Computed values

Q: What does DFT (r2SCAN) give for MgAu(SeO3)2 [C2/m]?
A: The gold 5d occupation number per atom is 9.2, the centroid of the occupied Au 5d PDOS (E_VBM = 0) is -3.63 eV, the selenium 4p occupation number per atom is 2.1, the centroid of the occupied Se 4p PDOS (E_VBM = 0) is -5.91 eV, the oxygen 2p occupation number per atom is 4.9 and the centroid of the occupied O 2p PDOS (E_VBM = 0) is -3.89 eV.

Task: estimate the r2SCAN+rVV10 result for C10H7BrN2 [P21/c, #14].
Answer: bromine 4p occupation number per atom 5.0 and centroid of the occupied Br 4p PDOS (E_VBM = 0) -2.91 eV

Task: estimate the DFT (r2SCAN) result for Ba2Co2Ge2N [P-1, #2].
Answer: germanium 4p occupation number per atom 3.3, occupied Ge 4p band centre relative to EF -2.53 eV, nitrogen 2p occupation number per atom 4.2 and occupied N 2p band centre relative to EF -4.64 eV

Q: What does DFT (r2SCAN) give for Ga2PdPt2ZnZr3 [Amm2, #38]?
A: The zinc 3d occupation number per atom is 9.9, the occupied Zn 3d band centre relative to EF is -7.25 eV, the gallium 4s occupation number per atom is 1.2, the occupied Ga 4s band centre relative to EF is -6.94 eV, the gallium 4p occupation number per atom is 2.5 and the occupied Ga 4p band centre relative to EF is -3.01 eV.

Q: What does r2SCAN+rVV10 give for CaFSbTe2 [P4/nmm, #129]?
A: The tellurium 5p occupation number per atom is 4.5, the occupied Te 5p band centre relative to EF is -2.47 eV, the fluorine 2p occupation number per atom is 5.8 and the occupied F 2p band centre relative to EF is -6.45 eV.

Task: estimate the DFT (r2SCAN) result for Ir2Pd3Ti4 [C2/m, #12].
Answer: titanium 3d occupation number per atom 2.8, occupied Ti 3d band centre relative to EF -2.44 eV, iridium 5d occupation number per atom 8.0, occupied Ir 5d band centre relative to EF -3.36 eV, palladium 4d occupation number per atom 9.2 and occupied Pd 4d band centre relative to EF -3.75 eV

Q: What does DFT (r2SCAN) give for BiNbZr2 [P4/mmm, #123]?
A: The zirconium 4d occupation number per atom is 3.1, the occupied Zr 4d band centre relative to EF is -1.70 eV, the niobium 4d occupation number per atom is 4.4, the occupied Nb 4d band centre relative to EF is -1.32 eV, the bismuth 6s occupation number per atom is 1.6 and the occupied Bi 6s band centre relative to EF is -11.79 eV.

Task: estimate the DFT (r2SCAN) result for La2Mg12Pt7 [P-6].
Answer: lanthanum 5d occupation number per atom 2.3, occupied La 5d band centre relative to EF -2.62 eV, lanthanum 4f occupation number per atom 0.2, occupied La 4f band centre relative to EF -2.20 eV, platinum 5d occupation number per atom 9.4 and occupied Pt 5d band centre relative to EF -3.36 eV

Q: What does r2SCAN+U give for K2Ni2(SO4)3 [P213]?
A: The oxygen 2p occupation number per atom is 5.0 and the centroid of the occupied O 2p PDOS (E_VBM = 0) is -3.00 eV.

Task: estimate the r2SCAN+rVV10 result for As2RaSi [I-42d, #122].
Answer: silicon 3p occupation number per atom 2.5, arsenic 4s occupation number per atom 1.7, centroid of the occupied As 4s PDOS (E_VBM = 0) -10.68 eV, arsenic 4p occupation number per atom 4.1 and centroid of the occupied As 4p PDOS (E_VBM = 0) -2.61 eV

Q: What does DFT (r2SCAN) give for GeHfSc [P4/nmm, #129]?
A: The germanium 4p occupation number per atom is 3.4 and the occupied Ge 4p band centre relative to EF is -2.56 eV.

Task: estimate the DFT (r2SCAN) result for Au5Ge3Sr2 [Ibam, #72].
Answer: gold 5d occupation number per atom 9.7, occupied Au 5d band centre relative to EF -4.88 eV, germanium 4s occupation number per atom 1.7, occupied Ge 4s band centre relative to EF -8.66 eV, germanium 4p occupation number per atom 3.3 and occupied Ge 4p band centre relative to EF -3.30 eV